* Fe2VSe4 (#12): HSE06 m_h* in the heaviest direction 12 m0, valence band DOS mass 0.74 m0, effective DOS N_v (T = 300 K) 1.6e+19 cm^-3